Computed values

[DFT (r2SCAN)] Pd2SrP (space group Pnma, orthorhombic): E_above_hull = 121 meV/atom, cohesive energy per atom = 4.18 eV/atom, DOS at the Fermi level = 0.44 per eV per atom, bare electronic specific heat coefficient γ = 4.16 mJ/(mol K²), ρ = 7.34 g/cm^3
[DFT (r2SCAN)] AlCuHf2 (space group P4/mmm, tetragonal): E_above_hull = 105 meV/atom, cohesive energy per atom = 5.30 eV/atom, DOS at the Fermi level = 0.63 per eV per atom, bare electronic specific heat coefficient γ = 5.92 mJ/(mol K²), ρ = 10.62 g/cm^3, formation energy E_f calculated with spin–orbit coupling (SOC) = -0.246 eV/atom
[DFT (r2SCAN)] V12AlSn3 (space group Pmmm): E_above_hull = 33 meV/atom, cohesive energy per atom = 4.49 eV/atom, DOS at the Fermi level = 0.64 per eV per atom, bare electronic specific heat coefficient γ = 24.3 mJ/(mol K²), ρ = 6.69 g/cm^3, formation energy E_f calculated with spin–orbit coupling (SOC) = -0.147 eV/atom
[DFT (r2SCAN)] AlB2-type TbB2: E_above_hull = 17 meV/atom, DOS at the Fermi level = 0.30 per eV per atom, bare electronic specific heat coefficient γ = 2.13 mJ/(mol K²), ρ = 8.13 g/cm^3; vs measured: density 8.34 g/cm³ (hexagonal, theoretical density)
[DFT (r2SCAN)] Sn6V6Ho (space group P6/mmm, hexagonal) (remark: 4f levels left out): E_above_hull = 2 meV/atom, DOS at the Fermi level = 0.30 per eV per atom, bare electronic specific heat coefficient γ = 9.4 mJ/(mol K²), ρ = 8.23 g/cm^3, formation energy E_f calculated with spin–orbit coupling (SOC) = -0.258 eV/atom
[DFT (r2SCAN)] Pt4Co3Nb2 (space group C2/m, monoclinic): E_above_hull = 69 meV/atom, cohesive energy per atom = 5.97 eV/atom, DOS at the Fermi level = 0.45 per eV per atom, bare electronic specific heat coefficient γ = 9.54 mJ/(mol K²), ρ = 14.63 g/cm^3, formation energy E_f calculated with spin–orbit coupling (SOC) = -0.438 eV/atom
[r2SCAN+U] Sr2Ca2CuCo3O12 (space group Pm): E_above_hull = 118 meV/atom, DOS at the Fermi level = 0.21 per eV per atom, bare electronic specific heat coefficient γ = 10.0 mJ/(mol K²), ρ = 5.24 g/cm^3
[DFT (r2SCAN)] Pt5ScGe (space group P4/mmm, tetragonal): E_above_hull = 0.0 meV/atom, cohesive energy per atom = 6.06 eV/atom, DOS at the Fermi level = 0.30 per eV per atom, bare electronic specific heat coefficient γ = 4.90 mJ/(mol K²), ρ = 16.09 g/cm^3, formation energy E_f calculated with spin–orbit coupling (SOC) = -0.830 eV/atom